Calculations on intermetallic CaRhZn2 [R3m, #160] with HSE yield a lowest q = 0 optical phonon frequency ν_opt (minus sign if imaginary) of 69.35 1/cm. Calculations on In6S2Se2Te5 [C2/m, #12] with r2SCAN+D3(BJ) yield a lowest q = 0 optical phonon frequency ν_opt (minus sign if imaginary) of -63.39 1/cm.